Task: estimate the r²SCAN result for Rb3TlPu2O9 (space group P-3m1).
Answer: CBM effective mass 3.90 m_0

Q: What does LMBJ give for Ca2N4TiZr (space group P4mm) (remark: doubtful)?
A: The CBM effective mass is 0.45 m_0.